InVF6 [Fm-3m]; r2SCAN+U; other spins edge below the valence band top 3.27 eV; other spins edge above the conduction band bottom 1.25 eV
RbK2GdV2O8 [P-3m1, No. 164]; r2SCAN meta-GGA; other spins edge below the valence band top 0.00 eV; other spins edge above the conduction band bottom 0.12 eV
AgVBr4 [C2/c, No. 15]; r2SCAN+U+rVV10; other spins edge below the valence band top 0.06 eV; other spins edge above the conduction band bottom 1.29 eV
LiYb(CN2)2 [Pbcn, No. 60]; r2SCAN meta-GGA; other spins edge below the valence band top 0.06 eV; other spins edge above the conduction band bottom 3.80 eV
Fr2TlMo3F12 [R-3m, No. 166]; r2SCAN+U; other spins edge below the valence band top 0.31 eV; other spins edge above the conduction band bottom 0.13 eV
Ti3SBr7 [P3m1, No. 156]; r2SCAN+U+rVV10; other spins edge below the valence band top 1.12 eV; other spins edge above the conduction band bottom 0.72 eV
ZnNi2O4 [I41/amd, No. 141]; r2SCAN+U; other spins edge below the valence band top 1.04 eV; other spins edge above the conduction band bottom 1.47 eV
Cr2PaTiO8 [I-4m2, No. 119]; r2SCAN+U; other spins edge below the valence band top 1.39 eV; other spins edge above the conduction band bottom 0.42 eV
Li2Cr3WO8 [Cc, No. 9]; r2SCAN+U; other spins edge below the valence band top 0.88 eV; other spins edge above the conduction band bottom 0.43 eV
Rb2IrCl4F2 [C2/m, No. 12]; r2SCAN+rVV10; other spins edge below the valence band top 0.27 eV; other spins edge above the conduction band bottom 1.78 eV
Li2VO2F2 [Cm, No. 8]; r2SCAN+U; other spins edge below the valence band top 2.26 eV; other spins edge above the conduction band bottom 0.60 eV
Cs3PuCl7 [Cm]; r2SCAN+U; other spins edge below the valence band top 0.02 eV; other spins edge above the conduction band bottom 1.05 eV
Ti7Br16 [P21/c, No. 14]; r2SCAN+U+rVV10; other spins edge below the valence band top 0.20 eV; other spins edge above the conduction band bottom 1.16 eV
Tl2PaBr4Cl2 [C2/m, No. 12]; r2SCAN+rVV10; other spins edge below the valence band top 2.48 eV; other spins edge above the conduction band bottom 0.20 eV
BaHfRuO6 [P312, No. 149]; r2SCAN meta-GGA; other spins edge below the valence band top 0.74 eV; other spins edge above the conduction band bottom 0.68 eV
Rb2NaCuBr5 [Cmc21, No. 36]; r2SCAN+U+rVV10; other spins edge below the valence band top 0.02 eV; other spins edge above the conduction band bottom 3.90 eV
CsPdTc2O8 [C2/m, No. 12]; r2SCAN meta-GGA; other spins edge below the valence band top 0.43 eV; other spins edge above the conduction band bottom 0.59 eV